Simulation summary

Calculations on Fm-3m YP(100) grown on Pc Ag2ZnSiS4(010) with r2SCAN+rVV10 (remark: this method failed a lab check: work of separation) yield a work of separation per unit area of 0.65 J/m^2. With r2SCAN+rVV10, we obtain for Pnma NiGe(101) grown on P6422 TaSi2(10-11) a work of separation per unit area of 3.12 J/m^2, a shortest nearest-neighbour distance across the interface of 2.13 Å and a contact potential V_c of 0.02 eV. With r2SCAN+rVV10, we obtain for P42/mnm SnO2(110) grown on Pbam Ca2SnO4(101) a work of separation per unit area of 1.30 J/m^2, a shortest nearest-neighbour distance across the interface of 1.99 Å and an interface dipole of 1.23 eV. Calculations on Fm-3m Co2MnAl(110) grown on I-42d ZnSnP2(110) with r2SCAN+rVV10 (remark: this method failed a lab check: work of separation) yield a work of separation per unit area of 2.82 J/m^2. Calculations on P21/m ZrSe3(001) grown on C2/c BiO2(100) with r2SCAN+rVV10 yield a work of separation per unit area of 0.253 J/m^2, a shortest nearest-neighbour distance across the interface of 3.35 Å and an interface dipole of -0.0222 eV. Calculations on P63/mmc Zr2InN(10-10) grown on Pm-3m Ca3SnO(110) with r2SCAN+rVV10 (remark: this method failed a lab check: work of separation) yield a work of separation per unit area of 0.825 J/m^2. Calculations on Pnma YScO3(001) grown on F-43m InSb(110) with r2SCAN+rVV10 yield a work of separation per unit area of 0.642 J/m^2, a shortest nearest-neighbour distance across the interface of 2.19 Å and an interface dipole of -0.841 eV. Calculations on Fm-3m LaSe(100) grown on Im-3m Cr(100) with r2SCAN+rVV10 yield a work of separation per unit area of 1.20 J/m^2 and a shortest nearest-neighbour distance across the interface of 3.01 Å. Calculations on R-3m AgInO2(01-12) on Fm-3m RbCl(100) with r2SCAN+rVV10 yield a work of separation per unit area of 0.48 J/m^2, a shortest nearest-neighbour distance across the interface of 2.71 Å and an interface dipole of 1.21 eV. With r2SCAN+rVV10, we obtain for P63/mmc V2AlC(0001) grown on Pm-3m SrTiO3(110) (remark: this method failed a lab check: work of separation) a work of separation per unit area of 2.46 J/m^2. With r2SCAN+rVV10, we obtain for Fm-3m K2SiF6(111) grown on C2/m In2Ge2O7(110) a work of separation per unit area of 0.383 J/m^2, a shortest nearest-neighbour distance across the interface of 2.51 Å and an interface dipole of -1.47 eV. With r2SCAN+rVV10, we obtain for Pbca PdSe2(001) grown on I-42d CuInS2(101) a work of separation per unit area of 0.332 J/m^2, a shortest nearest-neighbour distance across the interface of 2.40 Å and an interface dipole of -0.160 eV. Calculations on P63/mmc Ta2GaC(0001) grown on Cmcm ScSi(111) with r2SCAN+rVV10 yield a work of separation per unit area of 3.96 J/m^2, a shortest nearest-neighbour distance across the interface of 2.57 Å and a contact potential V_c of 1.03 eV. With r2SCAN+rVV10, we obtain for I-42d ZnGeP2(110) on F-43m AlSb(110) a work of separation per unit area of 1.03 J/m^2, a shortest nearest-neighbour distance across the interface of 2.41 Å and an interface dipole of 0.45 eV. Calculations on Fm-3m Pd(111) on Im-3m Ta(110) with r2SCAN+rVV10 yield a work of separation per unit area of 5.53 J/m^2, a shortest nearest-neighbour distance across the interface of 2.46 Å and a contact potential V_c of 0.41 eV. Calculations on P21/c La2Si2O7(011) grown on C2/c LaNbO4(010) with r2SCAN+rVV10 yield a work of separation per unit area of 1.14 J/m^2, a shortest nearest-neighbour distance across the interface of 2.32 Å and an interface dipole of -2.25 eV. With r2SCAN+rVV10, we obtain for the interface between Pd(001) and rock salt-type TiC(001) (remark: this method failed its lab check) an interface separation energy of 3.02 J/m^2, a work of adhesion (capped at twice the metal surface energy) of 3.02 J/m^2 and a contact angle of 64 degrees. With r2SCAN+rVV10, we obtain for Cmc21 ZrGeTe4(010) grown on R-3 CaSnO3(10-14) a work of separation per unit area of 0.35 J/m^2, a shortest nearest-neighbour distance across the interface of 2.44 Å and an interface dipole of -0.06 eV. With r2SCAN+rVV10, we obtain for Fm-3m NaF(100) grown on C2/m Sc2Si2O7(010), coincidence cell 2 a work of separation per unit area of 0.911 J/m^2, a shortest nearest-neighbour distance across the interface of 2.09 Å and an interface dipole of -0.837 eV. With r2SCAN+rVV10, we obtain for Im-3m Mo(110) grown on P4/nmm LaCuOS(001) (remark: this method failed a lab check: work of separation) a work of separation per unit area of 2.54 J/m^2. With r2SCAN+rVV10, we obtain for P63/mmc Ti2AlC(0001) grown on P-3m1 BaMg2Bi2(0001) (remark: this method failed a lab check: work of separation) a work of separation per unit area of 2.17 J/m^2. With r2SCAN+rVV10, we obtain for I4/mmm CsAuCl3(112) grown on Pnma GeS(001) a work of separation per unit area of 0.190 J/m^2, a shortest nearest-neighbour distance across the interface of 3.19 Å and an interface dipole of 0.648 eV. With r2SCAN+rVV10, we obtain for F-43m BeTe(110) on P-4m2 AlInP2(100) [zincblende (110)], fit 3 a work of separation per unit interface area of 0.65 J/m^2, a smallest atom-to-atom distance between the two slabs of 2.14 Å and an interface dipole of -0.28 eV. Calculations on P-3m1 MgBe2N2(0001) on P43212 ZnP2(001) with r2SCAN+rVV10 yield a work of separation per unit area of 0.581 J/m^2, a shortest nearest-neighbour distance across the interface of 2.16 Å and an interface dipole of -0.767 eV. Calculations on R-3m CdCN2(01-12) grown on P63/mmc MoSe2(0001) with r2SCAN+rVV10 yield a work of separation per unit area of 0.38 J/m^2, a shortest nearest-neighbour distance across the interface of 3.11 Å and an interface dipole of 0.22 eV. Calculations on Pbcm PbO(100) grown on R-3c Al2O3(0001) with r2SCAN+rVV10 yield a work of separation per unit area of 0.91 J/m^2, a shortest nearest-neighbour distance across the interface of 1.80 Å and an interface dipole of -1.38 eV. Calculations on P4/mmm Sr2Nb5O9(001) grown on I-4 Hg2GeSe4(001) with r2SCAN+rVV10 (remark: this method failed a lab check: work of separation) yield a work of separation per unit area of 1.38 J/m^2. Calculations on Cmce Ba5Sb4(100) on Pmn21 Te2SO7(010), fit 2 with r2SCAN+rVV10 yield a work of separation per unit area of 0.857 J/m^2, a shortest nearest-neighbour distance across the interface of 2.65 Å and an interface dipole of -1.44 eV. Calculations on C2/c Nb2O5(100) grown on P42/mnm SnO2(101) with r2SCAN+rVV10 yield a work of separation per unit area of 3.23 J/m^2, a shortest nearest-neighbour distance across the interface of 2.06 Å and an interface dipole of -0.01 eV. With r2SCAN+rVV10, we obtain for Pmc21 AlGaN2(010) [wurtzite (10-10)] grown on Pnma GeS(100) a work of separation per unit area of 1.22 J/m^2, a shortest nearest-neighbour distance across the interface of 1.96 Å and an interface dipole of 0.08 eV. Calculations on P-6m2 WC(10-10) grown on I4/mmm Gd2BiO2(001), coincidence cell 2 with r2SCAN+rVV10 yield a work of separation per unit area of 3.45 J/m^2, a shortest nearest-neighbour distance across the interface of 2.44 Å and a contact potential V_c of 1.40 eV. Calculations on Pbca ZnSb(010) grown on R-3m RbTbS2(10-14) with r2SCAN+rVV10 yield a work of separation per unit area of 0.43 J/m^2, a shortest nearest-neighbour distance across the interface of 2.33 Å and an interface dipole of 1.26 eV.